Computed values

Task: estimate the DFT-PBEsol result for TaV4Mo3 (P4/mmm).
Answer: volume of the conventional unit cell (8 atoms) 114.4 Å³

Q: What does r²SCAN+rVV10 give for NaYGe2Br8 (P-1, triclinic)?
A: The volume of the conventional unit cell (12 atoms) is 369.0 Å³.

Q: What does r²SCAN+rVV10 give for tin(II) sulfate (SnSO4) (Pnma, orthorhombic)?
A: The volume of the conventional unit cell is 331.4 Å³, the number of atoms in the cell is 24 and the volume per atom is 13.81 Å³.

Task: estimate the r²SCAN+U+rVV10 result for ScTi4Cl10 (P1, triclinic).
Answer: volume of the conventional unit cell 340.2 Å³ and number of formula units Z 1

Q: What does HSE06+D3 give for K5(NO2)(OH)4 (P1, triclinic)?
A: The volume of the conventional unit cell is 236.8 Å³ and the number of atoms in the cell is 16.

Task: estimate the MACE-MPA-0 (machine-learned potential) result for Y6AsP4Bi (C2/m, monoclinic).
Answer: volume of the conventional unit cell 588.1 Å³, number of atoms in the cell 24 and volume per atom 24.50 Å³

Task: estimate the DFT-PBEsol result for MgCdSeTe (R3m, rhombohedral).
Answer: volume of the conventional unit cell (hexagonal axes) 362.9 Å³, number of atoms in the cell 12 and volume per atom 30.24 Å³

Task: estimate the vdW-DF result for CrN2 (P-6m2).
Answer: volume of the conventional unit cell 24.74 Å³, number of atoms in the cell 3 and volume per atom 8.246 Å³

Q: What does HSE12s give for HfCuSi (P63/mmc, hexagonal)?
A: The volume of the conventional unit cell (Z = 2) is 92.38 Å³ and the volume per atom is 15.40 Å³.

Task: estimate the PET-OMAD-S+D3(BJ) (machine-learned potential) result for Sr2SI2 (R-3m, rhombohedral).
Answer: volume of the conventional unit cell (hexagonal axes, Z = 3) 502.8 Å³

Task: estimate the DFT (r2SCAN) result for CoGe4 (I4/mmm, tetragonal).
Answer: volume of the conventional unit cell (Z = 2) 165.4 Å³

Q: What does DFT (r2SCAN) give for Na2YSbTe4 (P2/m, monoclinic)?
A: The volume of the conventional unit cell is 254.8 Å³, the number of formula units Z is 1 and the volume per atom is 31.85 Å³.

Task: estimate the DFT (r2SCAN) result for Ti4N3 (I4/mmm).
Answer: volume of the conventional unit cell 150.5 Å³ and number of formula units Z 2

Task: estimate the DFT-PBEsol result for Fe2InSb (P-6m2, hexagonal).
Answer: volume of the conventional unit cell 208.4 Å³ and number of formula units Z 3

Task: estimate the MEAM (force field) result for Fe5Ni (C2/m, monoclinic).
Answer: volume of the conventional unit cell (Z = 2) 140.4 Å³

Q: What does DFT-PBEsol give for Cu2HgSnS2Se2 (C2, monoclinic)?
A: The volume of the conventional unit cell is 358.6 Å³ and the number of atoms in the cell is 16.

Q: What does revTPSS give for antifluorite dipotassium monosulfide?
A: The volume of the conventional unit cell is 413.8 Å³, the number of atoms in the cell is 12 and the volume per atom is 34.48 Å³.

Q: What does r²SCAN+rVV10 give for CrSeS (C2/m, monoclinic)?
A: The volume of the conventional unit cell (Z = 4) is 233.0 Å³.

Task: estimate the SevenNet-l3i5 (machine-learned potential) result for Ru2FeNiSi8 (R3m, rhombohedral).
Answer: volume of the conventional unit cell (hexagonal axes, Z = 3) 500.7 Å³

Q: What does r²SCAN+rVV10 give for N2S3O2 (P21, monoclinic)?
A: The volume of the conventional unit cell (Z = 2) is 238.4 Å³.

Q: What does r²SCAN+rVV10 give for BaAg2GeSi (Fmm2, orthorhombic)?
A: The volume of the conventional unit cell (Z = 4) is 440.0 Å³.

Q: What does DFT (LDA) give for K5Na3S4 (P-43m, cubic)?
A: The volume of the conventional unit cell is 331.4 Å³ and the number of formula units Z is 1.

Task: estimate the LAK result for SrPd2Al3 (P6/mmm, hexagonal).
Answer: volume of the conventional unit cell (Z = 1) 116.4 Å³

Q: What does DFT (r2SCAN) give for CaV2O4 (I41/a, tetragonal)?
A: The volume of the conventional unit cell is 318.6 Å³ and the number of formula units Z is 4.

Q: What does hybrid DFT (HSE06) give for Ti2CP (P63/mmc, hexagonal)?
A: The volume of the conventional unit cell (8 atoms) is 98.95 Å³.

Task: estimate the DFT-PBE result for Ru2CoNi (P4/mmm, tetragonal).
Answer: volume of the conventional unit cell 50.10 Å³ and number of formula units Z 1

Q: What does DFT (LDA) give for Al4GaSb5 (I-4)?
A: The volume of the conventional unit cell (20 atoms) is 564.1 Å³.

Task: estimate the r²SCAN-L result for Ti3HfIn2 (P4/mmm, tetragonal).
Answer: volume of the conventional unit cell (6 atoms) 116.8 Å³

Q: What does hybrid DFT (HSE06) give for tantalum tetratelluride (TaTe4) (P4/mcc, tetragonal)?
A: The volume of the conventional unit cell is 295.2 Å³ and the number of formula units Z is 2.

Q: What does DFT-PBEsol give for YLaSi2 (Amm2, orthorhombic)?
A: The volume of the conventional unit cell (8 atoms) is 184.5 Å³.

Task: estimate the DFT (r2SCAN) result for Ca4Al6CrO16 (I-4).
Answer: volume of the conventional unit cell 799.7 Å³ and number of atoms in the cell 54

Task: estimate the DFT (r2SCAN) result for SiP2N4S (P21, monoclinic).
Answer: volume of the conventional unit cell 419.5 Å³ and number of formula units Z 4